Benchmark for NiCr2O4 (Fd-3m)

C12: calculated: B3LYP 156 GPa; DFT-PBEsol 183 GPa; LAK 156 GPa; optB88-vdW 178 GPa; PBE0 169 GPa; DFT-PBE 168 GPa; DFT-HSE06 168 GPa; r2SCAN0 179 GPa; DFT (LDA) 195 GPa; AM05 172 GPa | measured: 140 GPa (spinel)
C44: calculated: DFT (LDA) 51.4 GPa; AM05 52.7 GPa; optB88-vdW 60.8 GPa; B3LYP 83.9 GPa; LAK 85.6 GPa; DFT-PBE 61 GPa; r2SCAN0 91.8 GPa; PBE0 87.3 GPa; DFT-PBEsol 50.8 GPa; DFT-HSE06 87.7 GPa | measured: 83.5 GPa (spinel)
Formation energy: calculated: BEEF-vdW -1.647 eV/atom; B3LYP -2.195 eV/atom; PBE0 -2.112 eV/atom; PBE+U -2.017 eV/atom; r2SCAN+U -2.027 eV/atom; DFT-PBEsol -1.617 eV/atom; HSEsol -2.145 eV/atom; MS2 -1.97 eV/atom; DFT-r2SCAN -2.044 eV/atom; optB88-vdW -1.841 eV/atom; DFT (LDA) -1.794 eV/atom; DFT-HSE06 -2.101 eV/atom; DFT-PBE -1.593 eV/atom; RPBE -1.478 eV/atom | measured: -1375.7 kJ/mol, or -2.0369 eV/atom (formation enthalpy, cubic, 298 K)